DFT results

According to MACE-MPA-0 (machine-learned potential), C3 Hf5 Ta1 V1 (P3m1) has a unit-cell volume (10 atoms) of 161.7 Å³.
At the r2SCAN meta-GGA level, C1 Ga1 Li1 (P6$_3$/mmc) shows a volume of the conventional unit cell (Z = 2) of 73.78 Å³ and a volume per atom of 12.30 Å³.
At the DFT-LDA level, γ-SnF$_2$ shows a unit cell volume (12 atoms) of 184.4 Å³.
At the r2SCAN+rVV10 level, Ag2 Te4 Th1 Tl2 (C2/m) shows a volume of the conventional unit cell of 555.1 Å³, a number of atoms in the cell of 18 and a volume per atom of 30.84 Å³.
At the HSE06 hybrid DFT level, Ag2 Cd1 S2 Se2 Si1 (C2) shows a unit-cell volume (Z = 2) of 384.9 Å³.
At the r2SCAN meta-GGA level, Al3 Cu2 (P$\bar{3}$m1) shows a volume of the conventional unit cell of 72.59 Å³ and a number of atoms in the cell of 5.
At the GGA-PBEsol level, S2 Tl1 Y1 (R$\bar{3}$m) shows a unit cell volume (hexagonal axes, Z = 3) of 300.5 Å³ and a volume per atom of 25.04 Å³.
According to r2SCAN+rVV10, Ir1 Na1 Se2 (R$\bar{3}$m) has a unit cell volume (hexagonal axes) of 241.7 Å³ and a number of formula units Z of 3.
At the r2SCAN meta-GGA level, Ga4 La5 Pd1 (P4/mmm) shows a unit-cell volume (Z = 1) of 263.7 Å³ and a volume per atom of 26.37 Å³.
At the r2SCAN+rVV10 level, alpha-Sn shows a conventional cell volume (8 atoms) of 279.0 Å³.
At the r2SCAN meta-GGA level, Cu1 Pt1 Sr1 (P$\bar{6}$m2) shows a conventional cell volume (3 atoms) of 67.14 Å³.
According to r2SCAN+rVV10, KTlLa2Se4 (R-3m) has a volume of the conventional unit cell (hexagonal axes) of 762.0 Å³ and a number of atoms in the cell of 24.
At the r2SCAN meta-GGA level, Al1 Cu4 Ga2 In1 Pd4 Ti4 (I$\bar{4}$2m) shows a unit cell volume (32 atoms) of 467.1 Å³.
According to MACE-MPA-0 (machine-learned potential), C2 Ge1 Pb3 (P3m1) has a unit cell volume (12 atoms) of 271.8 Å³.
According to Stillinger-Weber (force field), S4 Se1 Zn5 (R3m) has a cell volume V (hexagonal axes) of 613.0 Å³, a number of formula units Z of 3 and a volume per atom of 20.43 Å³.
At the HSE06 hybrid DFT level, Ag3Hg2In3Te6Se2 (P1) shows a unit cell volume of 526.9 Å³ and a number of formula units Z of 1.